crystal; symmetry; system; method; force from third-order IFCs as % of that from second-order IFCs at classical thermal displacements; four-phonon share of heat-carrying phonon scattering in per cent; percentage contribution of tunneling to thermal conductivity
AlTaO4; P21/c; at 300 K; DFT-r2SCAN; 13; 6; 5
Bi3Se4Br; C2/m; temperature: 600 K; r²SCAN+rVV10; 26; 20; 33